With PET-OMat-S (machine-learned potential), we obtain for tetragonal Be1 N4 Sc2 Si1 [I-42m] (remark: without LO-TO splitting) a highest optical phonon frequency at Γ of 718 cm⁻¹.

With hybrid DFT (HSE06), we obtain for Hf2NbC3 [P-3m1] (+1.6% uniaxial strain along [0001]) (remark: without LO-TO splitting) a highest optical phonon frequency at Γ of 659 cm⁻¹.

With r2SCAN+rVV10, we obtain for tetragonal Al1 Bi1 Cu2 Se4 [I-42m] (remark: without LO-TO splitting) a highest optical phonon frequency at Γ of 361 cm⁻¹.

Calculations on orthorhombic Ge1 Ru1 S1 [Pmn21] with DFT (r2SCAN) (remark: without LO-TO splitting) yield a highest optical phonon frequency at Γ of 431 cm⁻¹.

Calculations on monoclinic Cl4 Hg1 Pb1 Tl2 [C2/m] (-1% biaxial strain in the (100) plane) with DFT (PBEsol) (remark: without LO-TO splitting) yield a highest optical phonon frequency at Γ of 199 cm⁻¹.

Calculations on cubic perovskite CsYbCl3 (+2.4% uniaxial strain along [110], other dimensions held) with SG4 (remark: without LO-TO splitting) yield a highest optical phonon frequency at Γ of 231 cm⁻¹.

Calculations on Ba4B2ON4 [Cmce] with DFT (r2SCAN) (remark: without LO-TO splitting) yield a highest optical phonon frequency at Γ of 1713 cm⁻¹.

Calculations on monoclinic Pd1 Se1 Te1 [P21/c] (+0.8% uniaxial strain along [010]) with rVV10 (remark: without LO-TO splitting) yield a highest optical phonon frequency at Γ of 182 cm⁻¹.

Calculations on trigonal ordered Cd0.5Hg0.5Se0.75Te0.25 [P3m1] with Stillinger-Weber (force field) (remark: without LO-TO splitting) yield a highest optical phonon frequency at Γ of 246 cm⁻¹.

Calculations on monoclinic Ga2 Pd1 S4 [C2/m] (on the lattice of FeGa2S4) with r2SCAN+rVV10 (remark: without LO-TO splitting) yield a highest optical phonon frequency at Γ of 434 cm⁻¹.

With PET-OMat-S (machine-learned potential), we obtain for tetragonal C1 Mn1 Y1 [P42/mmc] (remark: not the ground state; without LO-TO splitting) a highest optical phonon frequency at Γ of 656 cm⁻¹.

With DFT (r2SCAN), we obtain for cubic N8 Ti7 W1 [Fm-3m] (remark: has imaginary modes; without LO-TO splitting) a highest optical phonon frequency at Γ of 605 cm⁻¹.